[r2SCAN] ordered K0.5Na0.5CuBr2 [I222]: electron effective mass = 0.63 electron masses